Simulation summary

Mn4Si5O15 in P-1 by r²SCAN+U shifted to the HSE06 gap → refractive index at long wavelengths 1.77, electronic permittivity 3.12, refractive index at 589 nm 1.82, birefringence at long wavelengths 0.030, birefringence at 589 nm 0.040, onset of direct absorption at 1 per μm 2.65 eV
Ca2PbNpO6 in R3 by r²SCAN shifted to the HSE06 gap → refractive index at long wavelengths 2.17, electronic permittivity 4.73, refractive index at 589 nm 2.28, birefringence at long wavelengths 0.014, birefringence at 589 nm 0.007, Abbe number 12
CaGa2MoO6 in C2/c by r²SCAN+U shifted to the HSE06 gap → refractive index at long wavelengths 2.02, electronic permittivity 4.06, refractive index at 589 nm 2.05, birefringence at long wavelengths 0.184, birefringence at 589 nm 0.150, onset of direct absorption at 1 per μm 1.97 eV
BaMg2Al2N4 in Cm by r²SCAN shifted to the HSE06 gap → refractive index at long wavelengths 2.19, electronic permittivity 4.81, refractive index at 589 nm 2.27, birefringence at long wavelengths 0.061, birefringence at 589 nm 0.076, Abbe number 22
Cs2OsCl2F4 in Fmmm by r²SCAN+rVV10 shifted to the HSE06 gap → refractive index at long wavelengths 1.70, electronic permittivity 2.89, refractive index at 589 nm 1.73, birefringence at long wavelengths 0.163, birefringence at 589 nm 0.186, onset of direct absorption at 1 per μm 3.32 eV
Cs2AgGdCl6 in Fm-3m by r²SCAN+rVV10 shifted to the HSE06 gap → refractive index at long wavelengths 1.70, electronic permittivity 2.88, refractive index at 589 nm 1.72, Abbe number 52, onset of direct absorption at 1 per μm 5.57 eV, calculated onset above band gap 0.32 eV
Mn2VF8 in I-42m by r²SCAN+U shifted to the HSE06 gap → refractive index at long wavelengths 2.00, electronic permittivity 4.00, refractive index at 589 nm 2.87, birefringence at long wavelengths 0.043, birefringence at 589 nm 0.511, onset of direct absorption at 1 per μm 2.05 eV
AgMnF4·4H2O in P21/m by r²SCAN+U+rVV10 shifted to the HSE06 gap → refractive index at long wavelengths 1.56, electronic permittivity 2.42, refractive index at 589 nm 1.59, birefringence at long wavelengths 0.072, birefringence at 589 nm 0.106, onset of direct absorption at 1 per μm 2.89 eV